Simulation summary

compound	space group	functional	remark	result
Cu6AlSi	P4/mmm	DFT-r2SCAN	metallic, and in good metals electrons carry most of the heat	bulk modulus divided by modulus of rigidity 2.51; P-wave velocity V_P 5.65 km/s; shear wave velocity 2.88 km/s; average speed of sound 3.23 km/s; T_D 422 K; minimum phonon thermal conductivity 1.2 W/(m K)
Ba5Ta2O9Cl2	P63/mmc	DFT-HSE06	-	theoretical smallest direct band-gap energy E_g,dir 4.99 eV; theoretical band gap including spin-orbit coupling 4.99 eV; theoretical smallest direct gap including spin–orbit coupling (SOC) 4.99 eV
Mg6AlBi	Amm2	DFT-r2SCAN	-	DOS at E_F 0.36 per eV per atom
Ca2PtAuAl4	Amm2	DFT-r2SCAN	-	perceptual lightness L* 75; CIE a* -1; CIELAB b* -2; C* value in CIELAB color space 2